Simulation summary

formula  symmetry  case  method  remark  result
hexagonal Tc5Si3  P6_3/mcm  (10-12) facet  r2SCAN  -  E_surf 2.23 J m-2
cubic Mn3Fe8Si5  Pm-3m  -  PBEsol+DMFT  -  largest persistent d-electron local moment in the paramagnet 2.707 μ_B; maximum equal-time d-shell moment 3.040 μ_B
BaAgSn  Imm2  -  r2SCAN  -  volume 30.2 A^3/atom
monoclinic Li2Fe2Br7  Pc  -  r²SCAN+U+rVV10  -  formation energy -1.02 eV per atom
hexagonal Ca3Sr3As4P2  P-62m  -  HSE06  -  calculated energy band gap 0.39 eV
tetragonal ZnAu2O4  I4_1/amd  at T = 600 K  r2SCAN  -  median free path ℓ of the phonons that carry heat 13 nm; κ-weighted median phonon speed 2.4 km s⁻¹; median relaxation time τ of the heat carriers 5.8 ps
orthorhombic CoB (210) contact on rhombohedral BiI3 (01-12)  -  -  r²SCAN+rVV10 with HSE06 band edges  this method failed a lab check: a barrier's change between two metals on one substrate  Schottky barrier to the valence band 1.56 eV
MgBeGe2P4  I-4  -  HSE06  doubtful: it includes the strain energy of another functional's geometry  formation energy -0.32 eV per atom
Fm-3m LaMg3(100) on R-3m Bi2Te2S(0001)  -  -  r²SCAN+rVV10  -  shortest distance across the interface 2.75 Å
monoclinic CaAl2TeO6  C2/c  -  r2SCAN  has imaginary modes; without LO-TO splitting  ω_max(Γ) 891 cm^-1
La3Gd5O12  I212121  (011) surface, ending in GdO2 over LaGdO2, from the bulk band edges  HSE06  -  surface ionisation energy 5.34 eV
Cu3Au12Zn  P4/mmm  -  r2SCAN  -  interband part of Im ε(ω) at a photon energy of 3 eV 9.6; interband part of Im ε(ω) at a photon energy of 5 eV 4.6
monoclinic ZrSeS  P2_1/m  at T = 300 K  r²SCAN+rVV10  -  third-order force as a percentage of the second-order force for classical thermal displacements 18; 4ph percentage of the scattering rate of heat-carrying modes 9; coherence contribution to lattice thermal conductivity in percent 2
orthorhombic Sb2GeO5  Cmc2_1  -  MACE-MPA-0 (machine-learned potential)  -  volume 15.2 A^3/atom
monoclinic ZnMn3(P2O7)2  P2_1/c  -  r²SCAN+U  -  depth of the other spin channel's band edge below the valence band maximum 0.27 eV; spin splitting between the conduction band edges 0.09 eV
orthorhombic BaEr2S4  Pnma  -  r2SCAN  -  principal component of the electric field gradient at the barium site 4.41 ×10²¹ V/m²; asymmetry parameter of the electric field gradient at Ba 0.66; unsigned quadrupole coupling constant (QCC) of Ba 25.1 MHz; position of the highest-frequency peak in the barium NQR spectrum 13.5 MHz
tetragonal Ir4SiP  P4/mmm  -  r2SCAN  -  intrinsic resistivity at 300 K 6.7 μΩ-cm
tetragonal B2CS  I-42d  at T = 600 K  r2SCAN  -  third-order force as a percentage of the second-order force for classical thermal displacements 13; 4ph percentage of the scattering rate of heat-carrying modes 5; coherence contribution to lattice thermal conductivity in percent 1
Rb2Ca2US6  C2/m  -  r²SCAN+rVV10  -  splitting of the top two valence bands 0.20 eV
monoclinic CsAsIF3  C2/m  -  r2SCAN  -  average net Bader charge per Cs atom 0.92 e; average net Bader charge per As atom 1.90 e; average net Bader charge per I atom -0.64 e; average net Bader charge per F atom -0.73 e
tetragonal Sn (110) on a hexagonal LaCu2 (10-10) substrate, lattice match 4  -  -  r²SCAN+rVV10  -  work of separation W_sep 2.36 J m-2; shortest distance across the interface 2.60 Å; contact potential difference Φ(Sn) − Φ(LaCu2) 0.410 eV
trigonal Co2Pd7Ni5  P3m1  Au substitutional on Ni (site 5 of 5), 20% Au doping  mBEEF  -  density of states within about 0.4 eV of the Fermi energy 0.902 states/eV per atom; spin polarization near E_F -55.22 %; cell spin magnetic moment 9.607 μ_B; highest spin moment of any atom 2.107 μ_B
orthorhombic CsNaTiSe3  Cmcm  -  r²SCAN+rVV10 shifted to the HSE06 gap  -  long-wavelength refractive index 2.39; ε_∞ 5.72; optical constant n at 589 nm 2.89; Δn (long-wavelength limit) 0.270; birefringence at 589 nm 0.791; direct absorption onset at α = 1 μm⁻¹ 2.17 eV
NiSnO3  R-3  -  B3LYP  -  lowest Γ-point phonon frequency excluding acoustic modes (imaginary reported as negative) 143.1 cm^-1
ScNpMoO6  P42nm  -  r2SCAN  -  electron effective mass in the ab plane 3.6 m_e; m_e* along c 4.6 m_e
film of Ru (0001) on CaCO3 (10−14)  -  -  r²SCAN+rVV10 with HSE06 band edges  -  Schottky barrier to the conduction band 3.61 eV
monoclinic Y4Pt5Zn  C2/m  -  r2SCAN  -  Y 4d partial density of states at the Fermi level per eV per Y atom 0.59; Pt 5d partial density of states at the Fermi level per eV per Pt atom 0.13; Zn 3d partial density of states at the Fermi level per eV per Zn atom 0.014
GaP1−xAsx (x = 0.107)  P6_3mc  random alloy  HSE06  -  band gap from the valence band maximum to the conduction band edge near k = (0.45, 0, 0.33) 2.16 eV; E_c(M) − E_VBM 2.17 eV
orthorhombic Cu8SiSe6  Pmn2_1  -  r2SCAN  -  mean Cu Bader volume 13.9 Å³; mean Si Bader volume 7.4 Å³; mean Se Bader volume 24.5 Å³
tetragonal MgIn2SnAs4  I-42m  O substitutional on As, at the chemical potential limit most favorable to the defect  r²SCAN+rVV10 with HSE06 band edges  -  defect formation energy ΔH_D,q (q = +1, E_F = E_V) 2.70 eV; defect formation energy ΔH_D,q (q = 0, E_F = E_V) 3.53 eV; defect formation energy ΔH_D,q (q = -1, E_F = E_V) 4.05 eV; defect formation energy ΔH_D,q (q = -2, E_F = E_V) 5.93 eV
rhombohedral Pb2ZrTiO6  R3m  S substitutional on O, 9b position, fractional coordinates 0.17, 0.83, 0.29, optimal growth conditions for forming the defect  r²SCAN with HSE06 band edges  further charges may be stable  defect formation enthalpy with the Fermi energy at midgap 2.36 eV
BaTiP2S8  P-3  -  r2SCAN  -  calculated energy band gap 0.96 eV